1. monoclinic Al<sub>11</sub>AgMg<sub>17</sub> in Cm: r2SCAN plasma frequency 4.02 eV, r.m.s. Fermi speed 6.23 ×10⁵ m/s, ρ<sub>0</sub> × λ 20.5 ×10⁻¹⁶ Ω m², minimum plasma frequency 3.96 eV, largest principal value of ω<sub>p</sub> 4.12 eV, resistivity scaling figure of merit ρλ for the best axis 19.6 ×10⁻¹⁶ Ω m²